orthorhombic Y8C2BiSb3 (space group Amm2) by PET-OMat-S (machine-learned potential) => conventional cell volume (28 atoms) 728.8 Å³
tetragonal LaFe2P2 (space group I4/mmm) by DFT-PBE => cell volume 160.4 Å³, number of formula units Z 2, volume per atom 16.04 Å³
MoIrAu (space group P21/m) by MACE-MPA-0 (machine-learned potential) => conventional cell volume (Z = 2) 94.07 Å³, volume per atom 15.68 Å³
tetragonal Pd15InBi4 (space group P4/mmm) by DFT-r2SCAN => conventional cell volume 339.6 Å³, number of formula units Z 1, volume per atom 16.98 Å³
orthorhombic Hf5Pd (space group Cmmm) by optPBE-vdW => volume of the conventional unit cell 251.3 Å³, number of atoms in the cell 12
LiMgPdSn-type CrFeCoGe by MACE-MPA-0 (machine-learned potential) => unit cell volume (Z = 4) 187.8 Å³
CsCl-type CoFe by r2SCAN+rVV10 => unit cell volume 22.64 Å³, number of formula units Z 1
trigonal Be3Zn3Se5Te (space group P3m1) by B3PW91 => volume of the conventional unit cell (Z = 1) 253.3 Å³, volume per atom 21.11 Å³
tetragonal Co3NiGa4Ge4 (space group I-42m) by PET-OMat-S (machine-learned potential) (remark: not the ground state) => cell volume 351.8 Å³, number of formula units Z 2, volume per atom 14.66 Å³
orthorhombic Mg2Cd2BeSe5 (space group Imm2) by DFT-r2SCAN => unit cell volume (Z = 2) 503.7 Å³
rhombohedral BaCaPCl (space group R3m) by DFT-PBEsol => unit cell volume (hexagonal axes) 350.1 Å³, number of atoms in the cell 12
cubic ScRh3C (space group Pm-3m) by DFT-r2SCAN => unit-cell volume 67.60 Å³, number of atoms in the cell 5
NaSr4Ta3O12 (space group Im-3m) by DFT-r2SCAN => unit cell volume 536.1 Å³, number of formula units Z 2
Au2Pb (space group Fd-3m) by PET-OMAD-S (machine-learned potential) => volume of the conventional unit cell (24 atoms) 501.9 Å³
CrS (space group P42/mmc) by DFT-r2SCAN => conventional cell volume (Z = 2) 80.68 Å³
NbVC (space group C2/m) by PET-OMAD-S (machine-learned potential) => cell volume V 147.9 Å³, number of formula units Z 4
cubic LiBa4Cu3O6 (space group Im-3m) by DFT-r2SCAN => volume of the conventional unit cell 502.6 Å³, number of formula units Z 2
NbVMo4 (space group Cmmm) by DFT-PBEsol => cell volume V (Z = 2) 182.9 Å³, volume per atom 15.24 Å³
Cs2Ga2As2O (space group C2/m) by PBE0 => unit-cell volume 376.1 Å³, number of formula units Z 2, volume per atom 26.86 Å³
monoclinic Hg2Cd2ZnSe5 (space group C2) by DFT-r2SCAN => cell volume V (20 atoms) 553.8 Å³
Sc5AsBi4 (space group Immm) by DFT-PBEsol => volume of the unit cell 498.0 Å³, number of formula units Z 2
monoclinic Nb5CuB3 (space group C2/m) by DFT-r2SCAN => cell volume V (Z = 16) 1871 Å³
monoclinic ZrNbS6 (space group Pm) by r2SCAN+D4 => volume of the unit cell 322.7 Å³, number of atoms in the cell 16
beta-CoSn3 by DFT-r2SCAN => conventional cell volume 1347 Å³, number of atoms in the cell 64